Calculated properties

Within DFT-r2SCAN, Hf1 O8 S2 (Pnma, #62) is found to have a hole effective mass along b of 4.3 m_0, a hole eff. mass (a direction) of 12 m_0 and a c-axis hole effective mass of 18 m_0.

Within r2SCAN+U+rVV10, Cd1 Cl5 K1 Mn1 (C2/c, #15) is found to have an effective mass of holes at 9° to the bc-plane normal of 1.7 m_0 and a mh* (9° from c) of 9.3 m_0.

PbSnV2O8 (C2/m) was studied in DFT-r2SCAN, where its mh* (2° from c) equals 0.66 m_0, its effective mass of holes at 2° to the bc-plane normal equals 12 m_0 and its hole effective mass along b equals 44 m_0.

Cd1 Cl5 Cs1 Mn1 (C2/c, #15) was studied in r2SCAN+U+rVV10, where its effective mass of holes at 3° to the bc-plane normal equals 1.3 m_0 and its mh* (3° from c) equals 6.3 m_0.

Within DFT-r2SCAN, C3 O11 Tl4 U1 (C2/c, #15) is found to have a hole effective mass along b of 1.2 m_0, a hole effective mass mh* at 8° to the [10−1] axis of 1.8 m_0 and a hole effective mass mh* at 18° to the [101] axis of 3.5 m_0.

Na2 Rb1 S4 Sb1 (I-42m, #121) was studied in r2SCAN+rVV10, where its hole effective mass in the ab plane equals 2.7 m_0 and its c-axis hole effective mass equals 2.2 m_0.

C8H14O10S2 (P21, #4) was studied in r2SCAN+rVV10, where its hole eff. mass (a direction) equals 3.2 m_0 and its hole effective mass along b equals 8.5 m_0.

Ba2 H10 Mg3 (C2/m, #12) was studied in DFT-r2SCAN, where its mh* (5° from c) equals 1.2 m_0, its hole effective mass along b equals 1.8 m_0 and its effective mass of holes at 5° to the bc-plane normal equals 9.3 m_0.

Pb2YbSbO6 (C2/m) was studied in DFT-r2SCAN, where its hole effective mass at 16° from the normal to the ab plane equals 2.3 m_0, its hole effective mass at 16° from the a axis equals 4.0 m_0 and its hole effective mass along b equals 5.0 m_0.

Ba2 Cl1 O3 Sc1 (P4/nmm, #129) was studied in DFT-r2SCAN, where its hole effective mass in the ab plane equals 1.6 m_0.

As2 Li1 Nb1 O7 (P1, #1) was studied in DFT-r2SCAN, where its hole effective mass mh* at 6° to the [011] axis equals 1.7 m_0, its hole effective mass mh* at 9° to the [01−1] axis equals 2.3 m_0 and its effective mass of holes at 8° to the bc-plane normal equals 7.9 m_0.

Within DFT-r2SCAN, KTaB2O6 (Pmn21) is found to have a c-axis hole effective mass of 1.9 m_0, a hole effective mass along b of 2.7 m_0 and a hole eff. mass (a direction) of 3.1 m_0.